crystal  space group  method  result
Sc2ZrS  No. 12  PBEsol  cell volume V 164.8 Å³; number of formula units Z 2
Ni2Al2Ge2O9  No. 165  r2SCAN+U  volume of the unit cell 274.8 Å³; number of atoms in the cell 30; volume per atom 9.160 Å³
HfZrSe4  No. 166  r2SCAN+rVV10  cell volume V (hexagonal axes) 394.7 Å³; number of formula units Z 3
NaCl-type SnSe  -  PET-OMAD-S (machine-learned potential)  conventional cell volume 210.3 Å³; number of atoms in the cell 8; volume per atom 26.28 Å³
BaPbZr2O6  No. 38  MACE-MPA-0+D3(BJ) (machine-learned potential)  volume of the unit cell 301.4 Å³; number of atoms in the cell 20
NpSn3  No. 221  PBEsol  volume of the unit cell (Z = 1) 95.22 Å³; volume per atom 23.80 Å³
ordered In0.5Ga0.5Se  No. 186  LDA  unit cell volume 208.5 Å³; number of atoms in the cell 8
orthorhombic NiSi  No. 62  PET-OMat-S (machine-learned potential)  unit-cell volume (8 atoms) 96.97 Å³; volume per atom 12.12 Å³
Li6CuO4  P42/nmc  r²SCAN  cell volume V 193.6 Å³; number of formula units Z 2
ordered KNa0.5Li0.5Se  No. 115  PBEsol  cell volume V (6 atoms) 158.0 Å³; volume per atom 26.33 Å³
Cd3Hg3S2Se4  P3m1  Stillinger-Weber (force field)  volume of the unit cell 322.7 Å³; number of atoms in the cell 12
InBNSb  No. 8  vdW-DF-cx  volume of the conventional unit cell 270.1 Å³; number of formula units Z 4